First-principles data

Task: estimate the DD-r²SCANH result for SbNO in Cc (-0.5% biaxial strain in the (001) plane).
Answer: calculated lowest direct band-gap energy E_dir 4.108 eV

Q: What does TPSSh give for Ag2Bi2S3Se in C2, No. 5 (on the lattice of Ag2Tl2S3Se)?
A: The calculated lowest direct band-gap energy E_dir is 1.106 eV.

Q: What does DD-r²SCANH give for TaInSeCl4 in C2, No. 5?
A: The calculated lowest direct band-gap energy E_dir is 3.255 eV.

Q: What does r²SCAN+rVV10 give for In3GaSe3S in R3m (at 1 GPa)?
A: The calculated lowest direct band-gap energy E_dir is 0.861 eV.

Q: What does r²SCAN+rVV10 give for LaInCN2O2 in P3m1, No. 156?
A: The calculated lowest direct band-gap energy E_dir is 3.008 eV.

Q: What does LDA give for InYAl2N4 in P3m1, No. 156 (-3% biaxial strain in the (0001) plane)?
A: The calculated lowest direct band-gap energy E_dir is 1.263 eV.

Q: What does HSE06 give for two-layer pseudowollastonite (CaSiO3) (+2% biaxial strain in the (001) plane)?
A: The calculated lowest direct band-gap energy E_dir is 6.460 eV.

Q: What does CAM-B3LYP give for C5H3ClN2O2 in P1, No. 1 (at 2 GPa)?
A: The calculated lowest direct band-gap energy E_dir is 6.633 eV.

Q: What does optB88-vdW give for GeAs2Te4 in R-3m, No. 166 (-3.6% uniaxial strain along [1-100], other dimensions held) (remark: doubtful: the gap is so narrow that the bands may be crossed or inverted)?
A: The calculated lowest direct band-gap energy E_dir is 0.210 eV.

Task: estimate the r²SCAN+D4 result for H3BOF4 in P-1, No. 2 (at 1.5 GPa).
Answer: calculated lowest direct band-gap energy E_dir 9.072 eV

Task: estimate the PBEsol result for Sr3Bi2O4Te2 in R-3m, No. 166.
Answer: calculated lowest direct band-gap energy E_dir 1.160 eV

Q: What does HSE06 give for Ga6AlN2P5 in Cm, No. 8?
A: The calculated lowest direct band-gap energy E_dir is 1.781 eV.

Q: What does r²SCAN+D3(BJ) give for Hf4SSe6Te in Cm, No. 8?
A: The calculated lowest direct band-gap energy E_dir is 0.496 eV.

Q: What does LDA give for Li2CN2 in I4/mmm, No. 139 (+0.5% biaxial strain in the (001) plane)?
A: The calculated lowest direct band-gap energy E_dir is 3.415 eV.

Task: estimate the HSE06 result for CsLiCdSe2 in I-4m2, No. 119 (on the lattice of CsLiCdS2).
Answer: calculated lowest direct band-gap energy E_dir 2.896 eV

Q: What does HSEsol give for Al3NP2 in P63mc, No. 186 (at 2.5 GPa)?
A: The calculated lowest direct band-gap energy E_dir is 0.885 eV.